{"formula": "Al3GaS4Se2", "sg": "Cm", "xc": "r²SCAN-L", "energy of mixing ΔE_mix (reference states: Ga2S2Se and Al2S2Se, both in space group I41md) [meV/atom]": 1.102}